Au6Zn8Sn [R-3] was studied in r²SCAN, where its volume of the conventional unit cell (hexagonal axes) equals 803.7 Å³, its number of atoms in the cell equals 45 and its volume per atom equals 17.86 Å³.
CuMnF4 [P-1] was studied in r²SCAN, where its volume of the conventional unit cell equals 145.0 Å³ and its number of formula units Z equals 2.
Within HSE12, MnO6Sr2Te [Fm-3m, #225] (remark: not the ground state) is found to have a volume of the conventional unit cell (40 atoms) of 517.2 Å³.
Fe6GaGe [Fm-3m] was studied in PET-OMat-S (machine-learned potential), where its volume of the conventional unit cell (32 atoms) equals 387.6 Å³ and its volume per atom equals 12.11 Å³.
Within r²SCAN, sodium orthosilicate [Cmcm, #63] is found to have a volume of the conventional unit cell of 456.5 Å³ and a number of atoms in the cell of 36.
HgSe3Te2Zn4 [Imm2, #44] was studied in LDA, where its volume of the conventional unit cell equals 502.8 Å³ and its number of formula units Z equals 2.
niobium disilicide [Cmcm, #63] was studied in r2SCAN+SOC, where its volume of the conventional unit cell (Z = 4) equals 180.2 Å³.
Pd7Ag [Fm-3m] was studied in r²SCAN, where its volume of the conventional unit cell equals 487.0 Å³, its number of formula units Z equals 4 and its volume per atom equals 15.22 Å³.
Within SCAN, AlBa3O [Imma, #74] is found to have a volume of the conventional unit cell (20 atoms) of 649.8 Å³.
Within r²SCAN, Mg3NY3 [Fd-3m, #227] is found to have a volume of the conventional unit cell of 2517 Å³, a number of formula units Z of 16 and a volume per atom of 22.47 Å³.
MnNTa [P4/nmm, #129] was studied in r²SCAN, where its volume of the conventional unit cell equals 69.48 Å³ and its number of atoms in the cell equals 6.
Within r2SCAN+rVV10, RbTi2HTe2 [P4/mmm] is found to have a volume of the conventional unit cell of 139.7 Å³ and a number of atoms in the cell of 6.